Computed values

When Se₂O₂F₂ (C2) is calculated with r2SCAN+rVV10 shifted to the HSE06 gap, the theoretical optical absorption onset relative to Eg is 0.00 eV, the lowest photon energy with direct absorption coefficient α_dir ≥ 10 μm⁻¹ is 2.63 eV, the direct contribution to the absorption coefficient at 589 nm is 0.00 per μm and the ideal solar cell efficiency for a 0.5 μm thick absorber with direct absorption only is 16.4 %.
We ran r2SCAN shifted to the HSE06 gap + SOC on K₃AcBi₂S₆ (C2/m) and found that its theoretical optical absorption onset relative to Eg is 0.17 eV, its lowest photon energy with direct absorption coefficient α_dir ≥ 10 μm⁻¹ is 2.70 eV, its direct contribution to the absorption coefficient at 589 nm is 0.00 per μm and its ideal solar cell efficiency for a 0.5 μm thick absorber with direct absorption only is 11.1 %.
When Li₂SrSiTe₄ (I4̄2m) is calculated with r2SCAN+rVV10 shifted to the HSE06 gap, the theoretical optical absorption onset relative to Eg is 1.36 eV, the lowest photon energy with direct absorption coefficient α_dir ≥ 10 μm⁻¹ is 3.27 eV, the direct contribution to the absorption coefficient at 589 nm is 0.27 per μm and the ideal solar cell efficiency for a 0.5 μm thick absorber with direct absorption only is 7.3 %.
When ReI₃ (P2₁/m) is calculated with r2SCAN+rVV10 shifted to the HSE06 gap, the theoretical optical absorption onset relative to Eg is 0.07 eV, the lowest photon energy with direct absorption coefficient α_dir ≥ 10 μm⁻¹ is 1.64 eV, the direct contribution to the absorption coefficient at 589 nm is 19 per μm and the ideal solar cell efficiency for a 0.5 μm thick absorber with direct absorption only is 31.4 %.